At the PBEsol level, cubic AgCo7 (space group Fm-3m, No. 225) shows a conventional cell volume (32 atoms) of 358.9 Å³ and a volume per atom of 11.22 Å³.
According to PBEsol, HgZnSe2 (space group P3m1) has a volume of the conventional unit cell of 102.3 Å³ and a number of atoms in the cell of 4.
According to r2SCAN, monoclinic IrHf2Ge (space group P21/m, No. 11) has a unit cell volume (8 atoms) of 150.0 Å³.
According to r2SCAN, tetragonal AgMnHf2 (space group P4/mmm, No. 123) has a unit-cell volume (Z = 1) of 70.52 Å³.
At the PBEsol level, trigonal Al2Ga3ScP6 (space group P3m1, No. 156) shows a unit-cell volume of 252.8 Å³ and a number of atoms in the cell of 12.
At the PBEsol level, Cd2Al2SiGeO8F2 (space group C2) shows a volume of the conventional unit cell of 350.1 Å³, a number of formula units Z of 2 and a volume per atom of 10.94 Å³.
At the PBEsol level, Ba4Al6O12S (space group I-43m) shows a unit cell volume of 853.2 Å³ and a number of atoms in the cell of 46.
At the PBE level, Tl3VS4 (space group I-43m) shows a unit cell volume (16 atoms) of 452.6 Å³.
At the r2SCAN+rVV10 level, orthorhombic PtBa4 (space group Cmmm, No. 65) shows a unit-cell volume of 524.4 Å³ and a number of atoms in the cell of 10.
At the r2SCAN+rVV10 level, monoclinic CuPSe3 (space group C2/m, No. 12) shows a unit cell volume (20 atoms) of 448.6 Å³ and a volume per atom of 22.43 Å³.
At the optB88-vdW level, InSb3Se3Te3 (space group Cm) shows a unit cell volume of 619.0 Å³, a number of formula units Z of 2 and a volume per atom of 30.95 Å³.
At the r2SCAN level, monoclinic Al3PdCa2 (space group Cm, No. 8) shows a unit cell volume (12 atoms) of 260.6 Å³ and a volume per atom of 21.72 Å³.
At the MACE-MPA-0 (machine-learned potential) level, tetragonal CuNpNO (space group P4/nmm, No. 129) shows a volume of the conventional unit cell (Z = 2) of 97.23 Å³.
At the r2SCAN+rVV10 level, hexagonal AlCaSbTe (space group P63mc, No. 186) shows a cell volume of 247.0 Å³, a number of atoms in the cell of 8 and a volume per atom of 30.88 Å³.
At the PBEsol level, orthorhombic SnCdGeO4 (space group Pmc21, No. 26) shows a volume of the unit cell of 183.0 Å³, a number of atoms in the cell of 14 and a volume per atom of 13.07 Å³.
At the rVV10 level, tetragonal SbTe (space group I4/mmm, No. 139) shows a cell volume (8 atoms) of 267.5 Å³.